Computed values

HSE gives tetragonal CaSe3 [P-42_1m] a calculated band gap of 1.84 eV.
r²SCAN predicts that Ca2Co [I4/mmm] has a formation energy of 0.26 eV/atom.
r²SCAN gives ZrCuGeAs [P4/nmm] a mean phonon frequency (Zr) of 172 cm-1, a mean phonon frequency (Cu) of 134 cm-1, a mean phonon frequency (Ge) of 174 cm-1 and a mean phonon frequency (As) of 181 cm-1.
r2SCAN+rVV10 gives tetragonal Cu4HfTe4 [I-42m] (T/K = 300) a lattice thermal conductivity (a) of 3.8 W/(m K), a lattice thermal conductivity (b) of 3.8 W/(m K) and a lattice thermal conductivity (c) of 3.2 W/(m K).
r2SCAN+rVV10 gives monoclinic AgBi2SnSe4 [P2/m] an interband ε2 (0.5 eV) of 39, an interband ε2 (0.75 eV) of 16, an interband ε2 (1 eV) of 11, an interband ε2 (1.25 eV) of 14, an interband ε2 (1.5 eV) of 22 and an interband ε2 (2 eV) of 31.
PBEsol+DMFT predicts that hexagonal Y6NiGe2 [P-62m] (under biaxial strain of -2% in the (10-10) plane) has a largest lasting moment of a d shell in the paramagnet of 0.060 μB, a largest instantaneous moment of a d shell of 1.045 μB and a mass enhancement of the quasiparticles of 1.026.
r2SCAN with spin–orbit coupling gives monoclinic Li5GaGe2O8 [P2_1] a valence spin splitting of 0.00 meV and a conduction spin splitting of 0.00 meV.
r²SCAN gives hexagonal LiCdF3 [P6_322] a nearest neighbours (Li–F) of 1.99 Å and a nearest neighbours (Cd–F) of 2.24 Å.
GGA-PBEsol predicts that LiNiRhSb [P4/nmm] has a shear modulus of 40 GPa and a Young's modulus of 110 GPa.
r²SCAN gives cubic YScNiPt [F-43m] a states at Fermi level with spin-orbit coupling of 0.60 per eV per atom and a cohesive energy with spin-orbit coupling of 5.25 eV/atom.
r2SCAN+U predicts that monoclinic SrNi7Ge12O32 [Cm] has a shear modulus of 62 GPa and a Young's modulus of 165 GPa.
r2SCAN+rVV10 gives TlDyP2Se6 [P21] an elastic constant (C46) of 1.5 GPa.
GGA-PBEsol predicts that orthorhombic SrPtGe3 [Fmm2] has a density of states within about 0.4 eV of the Fermi level of 0.315 states/eV per atom and a highest zone-centre vibration of the computed cell of 246.3 cm⁻¹.
r²SCAN predicts that ScCu4Zn8 [I4/mmm] has a shear modulus of 46.3 GPa, a Young's modulus of 122 GPa, a Poisson ratio of 0.32, a density of 7.61 g/cm³, a hydrostatic bulk modulus of 114 GPa and a universal anisotropy index of 0.67.
r²SCAN predicts that La3CrS6 [Pnnm] has an electron density of states mass of 0.37 m_e, an effective density of conduction states at 300 K of 5.5e+18 per cm³, a distance to the next conduction band of its spin of 0.20 eV, a distance to the conduction bottom of the other spin of 0.27 eV, a hole mass of 0.69 m_e and a hole density of states mass of 0.52 m_e.
r²SCAN predicts that monoclinic HgCdO2 [C2/m] (T/K = 600) has a lattice thermal conductivity of 5.1 W/(m K), an isotopically pure lattice thermal conductivity of 5.1 W/(m K), a lattice thermal conductivity in 100 nm grains of 3.7 W/(m K), a lattice thermal diffusivity of 2.1 mm²/s, an isochoric heat capacity of 2.44 MJ/(m³ K) and a heat capacity weighted anharmonic linewidth percent of frequency of 6.9.
HSE gives cubic V2SiO4 [Fd-3m] a calculated band gap of 3.08 eV.
r2SCAN+rVV10 with HSE06 band edges gives interstitial Hf in Tl2HfSe3 [P21/m] (remark: further charges may be stable) a zero phonon line (electron capture at charge +3) of 0.65 eV, a relaxation energy (electron capture at charge +3) of 0.18 eV, a mean phonon energy (electron capture at charge +3) of 16 meV, a lower bound on the Huang Rhys factor (electron capture at charge +3) of 11.4, a classical barrier to nonradiative capture (electron capture at charge +3) of 0.31 eV and an emission peak if radiative (electron capture at charge +3) of 0.47 eV.
HSE gives cubic GaP a calculated band gap of 2.25 eV. Measurements on it find a band gap of 2.25 eV (zincblende, 300 K).
r²SCAN predicts that orthorhombic YPd2Au5 [Pbam] has a states at Fermi level with spin-orbit coupling of 0.27 per eV per atom.
r2SCAN+U shifted to the HSE06 gap predicts that monoclinic KLiMnO2 [C2/m] has a refractive index at long wavelengths of 1.79, an electronic permittivity of 3.21, a refractive index at 589 nm of 1.83, a birefringence at long wavelengths of 0.023, a birefringence at 589 nm of 0.026 and a Abbe number of 25.
r²SCAN gives monoclinic LaNb7O12 [P2_1/c] an electrons per atom (filled shells, O 2p) of 4.9 and a band centre from the valence band top (filled shells, O 2p) of -5.21 eV.
r2SCAN+U+rVV10 shifted to the HSE06 gap predicts that trigonal FeRhI6 [P-31m] has a refractive index at long wavelengths of 2.73, an electronic permittivity of 7.48, a refractive index at 589 nm of 2.67, a birefringence at long wavelengths of 0.192, a birefringence at 589 nm of 0.178 and an onset of direct absorption at 1 per μm of 1.75 eV.
HSE predicts that tetragonal InGa2AlAs4 [I-4] has a calculated band gap of 1.38 eV.
r²SCAN predicts that FeCo6 [C2/m] has an elastic constant (C44) of 148 GPa, an elastic constant (C55) of 128 GPa, an elastic constant (C66) of 73.2 GPa, an elastic constant (C15) of 18.7 GPa, an elastic constant (C25) of 28.2 GPa and an elastic constant (C35) of -46.9 GPa.
r2SCAN+U predicts that trigonal PbNiPuO6 [P-31c] has a nearest neighbours (Pu–O) of 2.01 Å, a nearest neighbours (Ni–O) of 2.05 Å and a nearest neighbours (Pb–O) of 2.32 Å.
r²SCAN predicts that hexagonal SrMgSn [P6_3mc] has a wavelength (dip in reflectance) of 420 nm and a reflectance (dip in reflectance) of 51 %.
r²SCAN predicts that CsNaLiH3 [Cmcm] has a volume of 16.8 Å³/atom.
r2SCAN+rVV10 gives hexagonal La3MnGaSe7 [P6_3] a rms displacement at 298 K (Se, c) of 0.100 Å and a rms displacement at 298 K (Se, perpendicular to c) of 0.097 Å.
GW (G₀W₀@r2SCAN) predicts that cubic TlPd3O4 [Fm-3m] has a quasiparticle weight at valence top of 0.71 and a quasiparticle weight at conduction bottom of 0.72.
r²SCAN predicts that cubic Cu6NiGeS8 [F-43m] has a states at the Fermi level per eV per atom of its element (Cu 3d) of 0.63, a states at the Fermi level per eV per atom of its element (Ni 3d) of 1.30, a states at the Fermi level per eV per atom of its element (Ge 4s) of 0.008, a states at the Fermi level per eV per atom of its element (Ge 4p) of 0.030 and a states at the Fermi level per eV per atom of its element (S 3p) of 0.70.
WC gives cubic ZrRuAl2 [F-43m] a calculated smallest direct gap of 0.280 eV.